DFT results

crystal & theory & surface concentration of electrically active dopant [10¹⁹ cm⁻³] \\
\hline
30 nm As-doped Ge (5×10¹⁹ cm⁻³) on In-doped Ge (1×10¹⁷ cm⁻³), annealed at 700 °C for 0.004 s & VASP (LDA) & 3.37 \\